Calculated properties

PET-OMAD-S (machine-learned potential) run on Ag9InSb2 (P-6m2, no. 187) finished: unit cell volume = 226.3 Å³, number of formula units Z = 1
LDA run on Zr2HfCN2 (I4/mmm) finished: unit cell volume = 141.1 Å³, number of atoms in the cell = 12, volume per atom = 11.76 Å³